Calculated properties

Ti4W8Au3 (space group I4/mmm) by PBEsol → total spin moment per formula unit 0.00 μB
AlV₂O₄ (space group I4₁/amd, tetragonal) by r2SCAN → total spin moment per formula unit 0.00 μB
NiOsSb₄ (space group P2/m, monoclinic) by r2SCAN (remark: the magnetic order is undecided) → total spin moment per formula unit 0.00 μB
Pt₃Cu₄Zn (space group Immm, orthorhombic) by r2SCAN → total spin moment per formula unit 0.00 μB
Ge2Te3 (space group R-3m) by r2SCAN+rVV10 → total spin moment per formula unit 0.00 μB
Sn₅As₆ (space group R3̄m, rhombohedral) by r2SCAN → total spin moment per formula unit 0.00 μB
Hf₁₅TaC₈N₈ (space group P1, triclinic) by r2SCAN → total spin moment per formula unit 0.00 μB
CsHgI₃ (space group Pmma, orthorhombic) by r2SCAN+rVV10 → total spin moment per formula unit 0.00 μB
K2MnSi3O9 (space group R3) by r2SCAN (remark: another spin order may be lower) → total spin moment per formula unit 3.0 μB
Eu₂STe (space group P4/mmm, tetragonal) by PBE (remark: another spin order may be lower) → total spin moment per formula unit 13.93 μB
CaNiIn₂ (space group Cmcm, orthorhombic) by PBEsol → total spin moment per formula unit 0.00 μB
La₅Al₂As (space group I4/mcm, tetragonal) by r2SCAN → total spin moment per formula unit 0.25 μB
FeMnSbO₆ (space group P4₂nm, tetragonal) by PBE+U (remark: other calculations of this phase find no net moment) → total spin moment per formula unit 8.00 μB
Mn₃Ni (space group P6₃/mmc, hexagonal) by r2SCAN → total spin moment per formula unit 3.55 μB
Mg₂Zr₂N₃ (space group R3̄m, rhombohedral) by r2SCAN+rVV10 → total spin moment per formula unit 0.00 μB
B3 MgS by r2SCAN+rVV10 → total spin moment per formula unit 0.00 μB
PdAs₂O₆ (space group P3̄1m, trigonal) by HSE06 → total spin moment per formula unit 0.00 μB
spinel CdCr2Se4 (space group Fd-3m) by r2SCAN+U → total spin moment per formula unit 6.00 μB
Cs₂MoHgF₆ (space group Fm3̄m, cubic) by RPBE+U (remark: another spin order may be lower) → total spin moment per formula unit 2.0 μB
YCuTe₂ (space group P3m1, trigonal) by r2SCAN+rVV10 → total spin moment per formula unit 0.00 μB
Ba₂Zn₃Se₅ (space group Cmcm, orthorhombic) by r2SCAN → total spin moment per formula unit 0.00 μB
Rb₂MnI₄ (space group I4/mmm, tetragonal) by r2SCAN+rVV10 → total spin moment per formula unit 0.00 μB
LaMo₂Si₂B (space group P4/mmm, tetragonal) by r2SCAN → total spin moment per formula unit 0.00 μB
Sc₂CoAu (space group P4/mmm, tetragonal) by r2SCAN → total spin moment per formula unit 1.2 μB